[rVV10] pyrite-type OsSe₂: unit cell volume (Z = 4) = 226.7 Å³, volume per atom = 18.89 Å³
[PET-OMat-S (machine-learned potential)] ZnCrF6 (R-3): unit cell volume (hexagonal axes) = 316.0 Å³, number of atoms in the cell = 24
[LAK] Pb7Bi4Se13 (C2/m): unit cell volume = 1558 Å³, number of atoms in the cell = 48
[MACE-MPA-0 (machine-learned potential)] GeO2 (Pa-3): unit cell volume = 108.5 Å³, number of atoms in the cell = 12
[DFT (r2SCAN)] Mg₂Zn₃Ga₄ (Fmmm): unit cell volume (36 atoms) = 614.5 Å³
[DFT (PBE)] ordered Ta₀.₅Nb₀.₅N (C2/m): unit cell volume = 174.2 Å³, number of atoms in the cell = 16, volume per atom = 10.89 Å³
[DFT (LDA)] B2 AlRh: unit cell volume (2 atoms) = 25.76 Å³
[OFR2] A15 V₃Ga: unit cell volume (8 atoms) = 106.8 Å³
[SevenNet-l3i5+D3(BJ) (machine-learned potential)] Zn3SiSe2F6 (P-3m1): unit cell volume = 208.2 Å³, number of atoms in the cell = 12
[DFT (PBEsol)] MnIr2Co (I-4m2): unit cell volume = 99.50 Å³, number of formula units Z = 2
[PET-MAD-S 1.6 (machine-learned potential)] KAcSnPbSe₄ (I4̄m2): unit cell volume = 492.5 Å³, number of atoms in the cell = 16
[r2SCAN+rVV10] B1 BaS: unit cell volume (Z = 4) = 261.2 Å³, volume per atom = 32.65 Å³
[DFT (r2SCAN)] Y2Ti3B2 (Pmmn): unit cell volume = 1205 Å³, number of formula units Z = 10
[DFT (r2SCAN)] C3N4 (P-43m): unit cell volume (Z = 1) = 40.67 Å³, volume per atom = 5.810 Å³
[DFT (r2SCAN)] SnGe (Pmma): unit cell volume = 115.5 Å³, number of formula units Z = 2
[DFT (PBEsol)] SnWO₅ (Pmn2₁): unit cell volume = 197.1 Å³, number of formula units Z = 2
[optB86b-vdW] Ti₃GeC₂ MAX phase: unit cell volume (12 atoms) = 146.3 Å³, volume per atom = 12.19 Å³
[DFT (PBEsol)] Cu2CoTiSe4 (I-42m): unit cell volume = 331.0 Å³, number of atoms in the cell = 16
[r2SCAN+U] Sr₇Cu₁₆ZnO₂₄ (P1): unit cell volume (Z = 1) = 625.9 Å³, volume per atom = 13.04 Å³
[MACE-MPA-0 (machine-learned potential)] CoAuPd₄Sn₆ (P3̄m1): unit cell volume (12 atoms) = 247.2 Å³
[DFT (PBE)] L11 CoPt (R3̄m): unit cell volume (hexagonal axes, Z = 3) = 81.64 Å³
[hybrid DFT (HSE06)] Ba4Ru2SO7 (C2/m): unit cell volume = 455.8 Å³, number of atoms in the cell = 28
[WC] Ag4Al (Immm): unit cell volume (10 atoms) = 163.7 Å³, volume per atom = 16.37 Å³
[PET-OMat-S (machine-learned potential)] VPt₃ (Pmmn): unit cell volume = 119.2 Å³, number of atoms in the cell = 8